DFT results

Q: What does r2SCAN+rVV10 give for tetragonal LiGaCl4 (I-4, tetragonal)?
A: The E_form is -1.66 eV per atom.